First-principles data

the Ta-Pd compound Ta7Pd6 in R-3m was studied in HSE06, where its unit cell volume (hexagonal axes) equals 641.0 Å³ and its number of formula units Z equals 3.